With r²SCAN, we obtain for monoclinic HfO2(111) surface an E_surf of 1.47 J/m².